At the r2SCAN level, CsTl4F5 in P4/n shows a total spin moment per formula unit of 0.00 μB.
At the r2SCAN level, Rh$_{6}$HfSc$_{5}$ in No. 65 shows a total spin moment per formula unit of 0.00 μB.
According to r2SCAN+rVV10, W$_{2}$SnZrN$_{6}$ in No. 123 has a total spin moment per formula unit of 0.00 μB.
According to r2SCAN, WAlO$_{3}$ in No. 148 has a total spin moment per formula unit of 0.00 μB.
At the r2SCAN+rVV10 level, GdBiSe3 in R3m (remark: the magnetic order is undecided) shows a total spin moment per formula unit of 7.0 μB.
At the r2SCAN level, Gd2NiSi3 in C2221 shows a total spin moment per formula unit of 0.1 μB.
At the r2SCAN+rVV10 level, zinc-blende BiGa shows a total spin moment per formula unit of 0.00 μB.
At the PBEsol level, TlNi$_{3}$N in No. 221 shows a total spin moment per formula unit of 0.00 μB.
According to r2SCAN, Np$_{3}$FeK$_{2}$O$_{12}$ in No. 12 has a total spin moment per formula unit of 7.00 μB.
At the r2SCAN level, VSmO$_{4}$ in No. 14 (remark: 4f moments left out) shows a total spin moment per formula unit of 0.00 μB.
According to r2SCAN+rVV10, Na2AgI4 in P-1 has a total spin moment per formula unit of 0.00 μB.
According to PBE, Mn$_{3}$NaO$_{6}$ in No. 1 has a total spin moment per formula unit of 2.0 μB.